First-principles data

With r²SCAN, we obtain for Y2CuAuSn2 (Pm) a ρλ along the worst axis of 177 ×10⁻¹⁶ Ω m².
Calculations on Ba2Pd5Au5 (Pmmm) with r²SCAN yield a ρλ along the worst axis of 45.3 ×10⁻¹⁶ Ω m².
With r²SCAN, we obtain for LuHfH4 (P4/mmm) a ρλ along the worst axis of 51.0 ×10⁻¹⁶ Ω m².
With r²SCAN, we obtain for TaVNiIr (Pmmm) a ρλ along the worst axis of 12.0 ×10⁻¹⁶ Ω m².
With r²SCAN, we obtain for BaAgIn2Sn (Imm2) a ρλ along the worst axis of 39.3 ×10⁻¹⁶ Ω m².
Calculations on Ba3Ga2Ge2 (C2/m) with r²SCAN yield a ρλ along the worst axis of 69.2 ×10⁻¹⁶ Ω m².
With r²SCAN, we obtain for TiNb5Mo6 (Immm) a ρλ along the worst axis of 8.40 ×10⁻¹⁶ Ω m².
With r²SCAN, we obtain for Ni8RhIr2 (C2/m) a ρλ along the worst axis of 10.8 ×10⁻¹⁶ Ω m² and a spin polarisation of the current of 13 %.
With r²SCAN, we obtain for ZrRhPt (P63/mmc) a ρλ along the worst axis of 18.5 ×10⁻¹⁶ Ω m².
Calculations on Fe2Pd8Te (C2/m) with r²SCAN yield a ρλ along the worst axis of 18.7 ×10⁻¹⁶ Ω m² and a spin polarisation of the current of 44 %.
Calculations on Ca3AuIn2 (P4/mmm) with r²SCAN yield a ρλ along the worst axis of 12.8 ×10⁻¹⁶ Ω m².
With r²SCAN, we obtain for SrMgCuSn2 (I-4m2) a ρλ along the worst axis of 34.9 ×10⁻¹⁶ Ω m².